Computed values

At the PBEsol level, F4 Fe1 Li1 (Cmmm) shows a unit cell volume (12 atoms) of 131.0 Å³ and a volume per atom of 10.91 Å³.
At the r2SCAN level, Ca1 In2 S4 (P3m1) shows a unit cell volume of 354.5 Å³, a number of atoms in the cell of 14 and a volume per atom of 25.32 Å³.
According to r2SCAN, Ca1 Eu3 Sn8 (P-3m1) has a unit cell volume (Z = 1) of 374.0 Å³.
At the r2SCAN+rVV10 level, Br6 Rh1 Tl2 (Fm-3m) shows a unit cell volume (Z = 4) of 1025 Å³.
At the PBEsol level, Bi4 Ce3 La1 Ni4 (P-43m) shows a unit cell volume of 278.6 Å³ and a number of atoms in the cell of 12.
At the PBEsol level, Cd1 Se1 (Fm-3m) shows a unit cell volume (Z = 4) of 178.2 Å³.
According to r2SCAN, Hf1 Si4 Ti1 W2 (Pm) has a unit cell volume of 118.8 Å³ and a number of formula units Z of 1.
According to PET-OMat-S (machine-learned potential), Ga1 In1 P2 (Pmm2) has a unit cell volume of 77.30 Å³ and a number of formula units Z of 1.
At the r2SCAN level, Yb2Pt(BO3)2 (P-1) shows a unit cell volume (Z = 1) of 134.3 Å³ and a volume per atom of 12.21 Å³.
At the r2SCAN level, Ir1 La2 (R-3m) shows a unit cell volume (hexagonal axes, 9 atoms) of 295.8 Å³.
At the r2SCAN+SOC level, TiNb2Mo5 (I4/mmm) shows a unit cell volume of 258.0 Å³ and a number of formula units Z of 2.
According to rigid-ion Morse (force field), Mg1 Ni2 O3 (C2/m) has a unit cell volume (12 atoms) of 111.6 Å³.
According to r2SCAN, Ca1 Ge3 Mg4 (P4/mmm) has a unit cell volume of 175.2 Å³, a number of atoms in the cell of 8 and a volume per atom of 21.90 Å³.
At the r2SCAN level, Hf1 O6 Pd2 (P-3m1) shows a unit cell volume of 110.5 Å³, a number of formula units Z of 1 and a volume per atom of 12.28 Å³.